Calculated properties

crystal  space group  case  functional  γ_el [mJ/(mol K²)]  experiment
Al3PtRu2  P4/mmm  at 20 GPa  PBEsol+DMFT  4.938  -
TiZrNiSi3  Pm  -  PBEsol+DMFT  8.616  -
AuNb2C  R-3m  +0.5% biaxial strain parallel to (10-10)  PBEsol+DMFT  5.396  -
AlAu4Ti3  I4/mmm  -  PBEsol+DMFT  32.216  -
YRuPbSi  P21/m  -  PBEsol+DMFT  3.768  -
Fe2RuCr  P4/mmm  [110] axis strained uniaxially by +2.4%  PBEsol+DMFT  21.052  -
AgRh2Ru3  P3m1  -  PBEsol+DMFT  19.650  -
1T-niobium ditelluride (NbTe2)  P-3m1  -  PBEsol+DMFT  5.817  NbTe2 (C2/m): Sommerfeld coefficient 3 mJ/(mol K²)
ReB2-type RuB2  P63/mmc  (10-10) surface, 5.0 Å film  PBEsol+DMFT  2.517  -
Cu3MoS4  P-43m  -  PBEsol+DMFT  34.232  -
Co4Zr3Mg  C2/m  -  PBEsol+DMFT  38.560  -
Cu2NiCo  P-6m2  -  PBEsol+DMFT  42.68  -